Formula  Functional  Remark  n-SBH [eV]  p-SBH [eV]
Mn5Si3-type Ti5Si3(10-10)/α-Bi2Ti4O11(100) interface  r2SCAN+rVV10 with HSE06 band edges  this method failed a lab check: a barrier's change between two metals on one substrate  0.47  3.09
monolayer MoS2 on Cu(100)  r2SCAN+rVV10 with HSE06 band edges  this method failed a lab check: a barrier's change between two contacts, against spectra  0.558  1.52
cubic LaMg2(111)/rhombohedral MoS2(0001) interface  r2SCAN+rVV10 with HSE06 band edges  this method failed a lab check: a barrier's change between two metals on one substrate  0.46  0.95
tetragonal Hf3Ge2(100)/tetragonal NiSi3P4(100) interface  r2SCAN+rVV10 with HSE06 band edges  this method failed a lab check: a barrier's change between two metals on one substrate  0.57  0.34